Simulation summary

Crystal  Symmetry  Case  Functional  Result
BaSrMnWO6  F-43m  -  r2SCAN+U  mean Bader charge (Ba) 1.60 e; mean Bader charge (Sr) 1.67 e; mean Bader charge (Mn) 1.57 e; mean Bader charge (W) 3.17 e; mean Bader charge (O) -1.33 e
C3H13Cl2N3OPt  P-1  -  r2SCAN+rVV10 shifted to the HSE06 gap  refractive index at 589 nm (at 12° from b) 1.71; refractive index at 589 nm (at 38° from a) 1.76; refractive index at 589 nm (at 46° from c) 1.83
Sn2Cd3Rb2S8  P-1, No. 2  -  r2SCAN+rVV10  electrons per atom (filled shells, Sn 5p) 2.0; electrons per atom (filled shells, S 3p) 4.9; band centre from the valence band top (filled shells, S 3p) -1.66 eV
WZn2CaN4  Pmn21, No. 31  -  DFT (r2SCAN)  strongest infrared line 743 cm-1; strongest infrared line's intensity 2034 km/mol; total infrared intensity 8372 km/mol; highest polar longitudinal frequency 914 cm-1
Al5RhZr  P4/mmm, No. 123  -1.6% biaxial strain in the (100) plane  vdW-DF3-opt2  density of states within about 0.2 eV of the Fermi level 0.326 states/eV per atom; energy relative to the unstrained cell 7.643 meV/atom; mean in-plane stress, positive in tension -4.551 GPa
L12 Ni3Fe  -  -  PBE0  formation energy -0.25 eV per atom
Ag3Ca2F7  Cmc21, No. 36  -  DFT (r2SCAN)  energy above hull 74 meV/atom; cohesive energy 4.20 eV/atom; density 4.89 g/cm³
Zn2Cu  C2/m, No. 12  -  DFT (r2SCAN)  wavelength (dip in reflectance) 570 nm; reflectance (dip in reflectance) 44 %